CaSF₆ in C2, No. 5 | PET-MAD-S 1.6+D3(BJ) (machine-learned potential) (remark: doubtful: it relaxed to a cell whose proportions differ from the given one's by over 8%) | bulk elastic modulus 30 GPa
Ca2MgMnSe4 in P2/m | DFT-r2SCAN (remark: without LO-TO splitting) | highest-frequency Γ mode without LO–TO splitting 274 cm^-1